Formula	Space group	Method	Remark	Result
hexagonal Hf6MnInBi	No. 174	GGA-PBEsol	-	unit-cell volume 185.2 Å³; number of atoms in the cell 9
orthorhombic Ag2O3	No. 43	r2SCAN+D4+SOC	-	unit-cell volume 492.3 Å³; number of formula units Z 8
orthorhombic C2N2O	No. 64	optPBE-vdW	-	unit-cell volume (40 atoms) 686.4 Å³; volume per atom 17.16 Å³
NiZn3	P63/mmc	r²SCAN	-	unit-cell volume 100.6 Å³; number of formula units Z 2
alpha-V2O5	Pmmn	PET-OMat-S (machine-learned potential)	doubtful: it relaxed to a cell whose proportions differ from the given one's by over 8%	unit-cell volume (Z = 2) 198.6 Å³
rhombohedral CaScS2	No. 166	HSE12s	-	unit-cell volume (hexagonal axes, Z = 3) 237.0 Å³
Hg2STe	Pmmn	DFT-LDA	-	unit-cell volume 185.0 Å³; number of formula units Z 2; volume per atom 23.13 Å³
La2PdCu	Amm2	HSE	-	unit-cell volume 207.7 Å³; number of atoms in the cell 8
trigonal Y4As2Te3	No. 164	r2SCAN+rVV10	-	unit-cell volume 267.0 Å³; number of formula units Z 1; volume per atom 29.67 Å³
orthorhombic Zr2PtIrSi2	No. 31	PET-OMAD-S (machine-learned potential)	-	unit-cell volume 190.8 Å³; number of atoms in the cell 12
cubic GeHfO4	No. 216	PBE+U	-	unit-cell volume (Z = 4) 620.1 Å³
triclinic Cs2Tl4SbF9	No. 1	r2SCAN+rVV10	-	unit-cell volume 333.1 Å³; number of atoms in the cell 16; volume per atom 20.82 Å³